Calculated properties

AuAlGeS4 (I-4) was studied in r2SCAN+rVV10, where its unit cell volume (Z = 2) equals 297.2 Å³.
Within DFT-r2SCAN, fluorite protactinium dioxide is found to have a unit cell volume (Z = 4) of 160.7 Å³.